Calculated properties

## La₇Ca₁₆Sb₈AsO₄₈ (space group P1, triclinic)
r2SCANh results
unit-cell volume: 1110 Å³
number of atoms in the cell: 80

## Zr₂BaCaO₆ (space group P4/mmm, tetragonal)
SevenNet-l3i5+D3(BJ) (machine-learned potential) results
unit-cell volume: 146.7 Å³
number of atoms in the cell: 10

## Ni₉Cr₂Ti (space group P4/mmm, tetragonal)
PBEsol results
unit-cell volume (12 atoms): 130.7 Å³

## HgCd₄S₅ (space group R3m, rhombohedral)
r2SCAN results
unit-cell volume (hexagonal axes): 767.8 Å³
number of formula units Z: 3

## AsTe (space group Fm3̄m, cubic)
r2SCAN+rVV10 results
unit-cell volume: 202.8 Å³
number of formula units Z: 4

## Al₃GaP₂As₂ (space group Cmm2, orthorhombic)
GFN1-xTB (tight binding) results
unit-cell volume: 348.7 Å³
number of atoms in the cell: 16

## BiMg₂BaSb (space group Pnma, orthorhombic)
r2SCAN results
unit-cell volume (Z = 4): 651.6 Å³

## GaAl₄InN₆ (space group Cm, monoclinic)
PBE+D3(BJ) results
unit-cell volume: 274.8 Å³
number of atoms in the cell: 24

## LiBSe₃ (space group P1̄, triclinic)
r2SCAN results
unit-cell volume (10 atoms): 234.7 Å³
volume per atom: 23.47 Å³

## tantalum dioxide (TaO₂) (space group I4₁/a, tetragonal)
MACE-MPA-0 (machine-learned potential) results
unit-cell volume (Z = 32): 1148 Å³

## Zn₃Ir (space group Pm3̄m, cubic)
r2SCAN results
unit-cell volume (Z = 1): 54.36 Å³
volume per atom: 13.59 Å³

## Co₁₇Hf₂ (space group R3̄m, rhombohedral)
r2SCAN results
unit-cell volume (hexagonal axes): 681.1 Å³
number of formula units Z: 3